First-principles data

compound; symmetry; case; method; volume [Å³/atom]
tetragonal ScRuIn5; P4/mmm; -; r2SCAN; 21.8
trigonal In2AlN3; P3m1; ε_[0001] = -0.5%, uniaxial; SevenNet-0+D3(BJ) (machine-learned potential); 13.9
monoclinic Rb3PtP2; C2/c; -; r2SCAN+rVV10; 31.1
orthorhombic TmSnGe; Cmcm; -; r2SCAN; 22.8